Compound, Symmetry, Theory, Result
BaSrScNbO6, R3, hybrid DFT (HSE06), "unit cell volume (hexagonal axes, 30 atoms) 405.3 Å³; volume per atom 13.51 Å³"
CaTlSbBr6, P312, DFT (PBEsol), unit cell volume (9 atoms) 322.9 Å³; volume per atom 35.88 Å³
Au2SrTe2, I4/mmm, PET-OMAD-S (machine-learned potential), unit cell volume 258.7 Å³; number of formula units Z 2; volume per atom 25.87 Å³
Mn2As2O5, C2, r2SCAN+U, unit cell volume 307.8 Å³; number of atoms in the cell 18; volume per atom 17.10 Å³
InRh3, I4/mmm, rev-vdW-DF2, unit cell volume 123.1 Å³; number of formula units Z 2
Ba2SrTeO6, Fm-3m, DFT (r2SCAN), unit cell volume (40 atoms) 637.2 Å³
Pr3Ga3Ge2O10S3, P-62c, PBE+D3, unit cell volume (42 atoms) 657.3 Å³
CuBa2N2, I4/mmm, DFT (r2SCAN), unit cell volume (10 atoms) 215.0 Å³
InNi2Gd2, P4/mbm, DFT (r2SCAN), unit cell volume 202.1 Å³; number of formula units Z 2
HfSrBaS4, Cmmm, PET-MAD-S 1.6 (machine-learned potential), unit cell volume 747.9 Å³; number of formula units Z 4
InScSe2, P-3m1, SCAN, unit cell volume (4 atoms) 103.7 Å³
NbGaO4, C2/m, MACE-MPA-0 (machine-learned potential), unit cell volume 312.4 Å³; number of formula units Z 4
CuHPO4, R-3, r2SCAN+U, unit cell volume (hexagonal axes) 1488 Å³; number of formula units Z 18
LiCu2SbS4, I-42m, DFT (r2SCAN), unit cell volume 321.4 Å³; number of atoms in the cell 16
MoTa, Cmmm, DFT (r2SCAN), unit cell volume (Z = 6) 199.8 Å³; volume per atom 16.65 Å³
BiGaSSe3, P1, DFT (PBEsol), unit cell volume (Z = 1) 178.0 Å³; volume per atom 29.67 Å³
VSn4Sr23O32, Cmmm, r2SCANh, unit cell volume 2036 Å³; number of formula units Z 2
SnNiAg2, Pm, DFT (r2SCAN), unit cell volume 136.2 Å³; number of atoms in the cell 8
Hf6TlB8Bi3, P-6m2, r2SCAN+rVV10, unit cell volume 270.4 Å³; number of atoms in the cell 18
Ca4Au3Sb, I4/mmm, PET-MAD-S 1.6 (machine-learned potential), unit cell volume (Z = 2) 398.3 Å³; volume per atom 24.89 Å³
Al2GaBAs4, R3m, GFN1-xTB (tight binding), unit cell volume (hexagonal axes) 482.3 Å³; number of atoms in the cell 24
Co5Lu, P6/mmm, DFT (PBE), unit cell volume 81.00 Å³; number of atoms in the cell 6; volume per atom 13.50 Å³
Li3LaAu4, C2/m, DFT (PBEsol), unit cell volume (16 atoms) 293.4 Å³
LiNaRbP, R3m, DFT (r2SCAN), unit cell volume (hexagonal axes) 342.0 Å³; number of atoms in the cell 12